## CrPSeS3 in C2/m, #12
r2SCAN+rVV10 results
a-axis hole effective mass: 1.4 m₀
effective hole mass parallel to b: 2.0 m₀

## TbNiC2 in Amm2, #38
DFT-r2SCAN results
average Bader charge of Tb: 1.77 e
average Bader charge of Ni: 0.11 e
average Bader charge of C: -0.94 e

## rock-salt magnesium sulfide
DFT-r2SCAN results
number of electrons in occupied 3p states per S atom: 5.5
VBM-referenced center of mass of the occupied S 3p partial DOS: -2.05 eV

## Li8Ag in I4/mmm, #139
DFT-PBEsol results
calculated band gap: 0.00 eV

## CaNi2Zn2 in I4/mmm
DFT-r2SCAN results
elastic modulus c11: 129 GPa
elastic modulus c12: 40.3 GPa
elastic modulus c13: 79.0 GPa
elastic modulus c33: 140 GPa
elastic modulus c44: 24.4 GPa
elastic modulus c66: 29.0 GPa

## SbP (antimony phosphide) in C2/m, #12, P = 1 GPa
PET-OMat-S (machine-learned potential) results
volume per atom: 27.1 Å³ per atom

## hexagonal vanadium disilicide
r2SCAN+rVV10 results
remark: the magnetic order is undecided
magnetization M: 0.06 μB per atom

## cubic HfO2(110) covered by trigonal La2O3(0001), lattice match 2
r2SCAN+rVV10 results
interfacial work of separation: 2.36 J m-2
d_min (film–substrate): 2.00 Å
interfacial dipole: -0.397 eV

## Sb2TeBr in R-3m, #166, start: HSE06
G₀W₀@HSE06 with spin-orbit coupling results
G0W0 class margin: 0.27 eV
signed inversion gap at the G0W0 level (negative when bands are inverted): 0.27 eV

## In2SbSe5 in P2/c, #13
r2SCAN+rVV10 results
volume per atom: 27.7 Å³ per atom

## LaY in R-3m, #166
DFT-r2SCAN results
elastic modulus c11: 66.6 GPa
elastic modulus c12: 19.1 GPa
elastic modulus c13: 11.8 GPa
elastic modulus c33: 65.0 GPa
elastic modulus c44: 21.3 GPa
elastic modulus c14: -11.4 GPa

## GaSb(111)B covered by Al(111), lattice match 4
r2SCAN+rVV10 results
d_min (film–substrate): 2.47 Å
interfacial dipole: -0.495 eV

## ZnO (zinc oxide) in P6_3mc, #186
DFT-r2SCAN results
formation energy: -1.63 eV atom⁻¹
measured: ZnO (hexagonal, P63mc): formation enthalpy = -348 kJ/mol, or -1.8 eV/atom (293 K)

## ZnSe (zinc selenide), selenium monovacancy (VSe)
DFT-HSE06 results
remark: shallow levels aren't counted
maximum stable defect charge q: 2 e
most negative thermodynamically stable charge state: 0 e

## Bi2FeSnO6 in P2_1/c, #14, evaluated at temperature T = 300 K
r2SCAN+U results
κ_lat: 1.9 W/(m K)
lattice contribution to thermal conductivity in the isotopically pure limit: 1.9 W/(m K)
κ_lat (grain size 100 nm): 1.6 W/(m K)
thermal diffusivity due to phonons: 0.70 mm²/s
heat capacity at constant volume (Cv): 2.66 MJ/(m³ K)
heat-capacity-weighted anharmonic phonon linewidth as a percentage of frequency: 4.9

## KInO2 in Pna2_1, #33
DFT (LDA) results
volume per atom: 16.2 Å³ per atom

## ordered AlAs0.5Sb0.5 in Pm, #6, silicon at the aluminum position (SiAl) (site 1 of 6), 1 out of 12
DFT-HSE06 results
calculated maximum gap around the Fermi energy: 0.775 eV
calculated energy gap between occupied and unoccupied states: 0.000 eV

## Ir2Cu2Zn5 in P-1, #2
DFT-r2SCAN results
absorption cross section per unit volume of a small sphere in water from 400 to 700 nm: 16 μm²/μm³
absorption cross section per unit volume of a small sphere in water from 700 to 1350 nm: 5.0 μm²/μm³

## NbO2 (niobium dioxide) in P2_1/c, #14
r2SCAN + SOC results
remark: The undoped crystal's own electrons and holes change the coefficient by 10 μV/K or more up to 10¹⁹ per cm³ at 600 K and up to 10²⁰ at 900 K, and the second set's often at heavier doping and lower temperature too. Those values, of which some even have their sign reversed, hang on the gap, and on giving electrons and holes the same relaxation time. r2SCAN usually makes a gap too narrow. HSE06 gives these bands a gap of 1.16 eV
undoped σ/τ along the least conducting axis at 300 K: 0.0012 ×10¹⁸ per Ω m s
undoped σ/τ along the least conducting axis at 600 K: 0.17 ×10¹⁸ per Ω m s
undoped σ/τ along the least conducting axis at 900 K: 1.2 ×10¹⁸ per Ω m s

## ordered W0.75Mo0.25S2 in P-6m2, #187, Mo 3d5/2 core level
DFT-HSE06 results
EB referred to the valence-band maximum (VBM): 227.41 eV

## Sr2EuSbO6 in R-3, #148
r2SCAN shifted to the HSE06 gap results
refractive index for 589 nm light polarised normal to the c axis: 1.84
refractive index nc at 589 nm: 1.83

## Ca2Zn2O2SeTe in P3m1, #156
DFT-HSE06 results
calculated minimum direct band gap: 1.850 eV

## hexagonal strontium nickelate in P6_3/mmc, #194
revM06 results
strong-absorption onset (α = 10 μm⁻¹): 5.456 eV
spectral reflectance at 589 nm: 14.11 %
real refractive index (589 nm): 2.203
extinction coefficient at 589 nm: 0.000
real refractive index (193 nm): 2.448
extinction coefficient at 193 nm: 1.574

## Pu2C3-type yttrium sesquicarbide, conduction electrons
HSE06 + SOC results
thermopower at 300 K for a doping level of 1e+18 cm⁻³: -11 μV/K
thermopower at 300 K for a doping level of 1e+19 cm⁻³: -11 μV/K
thermopower at 300 K for a doping level of 1e+20 cm⁻³: -17 μV/K
thermopower at 300 K for a doping level of 1e+21 cm⁻³: -31 μV/K

## Cs2InCrCl6 in Fm-3m
r2SCAN+U+rVV10 results
magnetization M: 0.00 μB per atom

## La3Rh2Ga9 in Immm, #71
DFT-r2SCAN results
average interband ε₂ between 800 and 2500 nm: 33

## CaZnAsF in P4/nmm, #129
r2SCAN + SOC results
Seebeck coefficient at zero doping and T = 900 K: -174 μV/K

## In2AlNP2 in I-4m2, #119
PET-OMAD-S (machine-learned potential) results
remark: without LO-TO splitting
top zone-centre optical mode: 466 1/cm

## ScRuNiSi2 in I-4m2
SevenNet-0 (machine-learned potential) results
C44: 31.60 GPa
VRH Poisson's ratio: 0.389
longitudinal sound velocity vl (polycrystalline): 5.832 km/s
transverse elastic wave velocity in the polycrystal: 2.485 km/s
Debye temperature derived from elastic moduli: 339.4 K

## NiSnF6·6H2O in R-3
r2SCAN+U+rVV10 results
calculated smallest direct band-gap energy Eg,dir: 4.41 eV
calculated Eg^SOC: 4.17 eV

## BaMgAs2 in P-6m2, #187
DFT-PBEsol results
lowest optical-branch frequency at the BZ center (negative for an imaginary mode): -37.17 1/cm

## NdAgPb in P6_3mc, #186, hole transport
r2SCAN + SOC results
remark: The undoped crystal's own electrons and holes change the coefficient by 10 μV/K or more up to 10²⁰ per cm³ at 300 K, up to 10²⁰ at 600 K and up to 10²⁰ at 900 K, and the second set's often at heavier doping and lower temperature too. Those values, of which some even have their sign reversed, hang on the overlap, and on giving electrons and holes the same relaxation time. r2SCAN can close a real gap. In the DFT code and without spin-orbit coupling, HSE06 gives these bands no gap
thermopower at 900 K for a doping level of 1e+18 cm⁻³: -33 μV/K
thermopower at 900 K for a doping level of 1e+19 cm⁻³: -32 μV/K
thermopower at 900 K for a doping level of 1e+20 cm⁻³: -27 μV/K
thermopower at 900 K for a doping level of 1e+21 cm⁻³: 37 μV/K